Calculated properties

* BaCu3O4 [Cmmm]: Boltzmann equation in r2SCAN+U (remark: without scattering by spins) maximum-to-minimum directional phonon thermal conductivity ratio at 300 K from r²SCAN+U 2.5, lattice thermal conductivity κl along the lowest-conductivity direction, calculated with r²SCAN+U at 300 K 2.83 W m-1 K-1, directionally averaged κL at 300 K (BTE, r2SCAN+U) 5.55 W m-1 K-1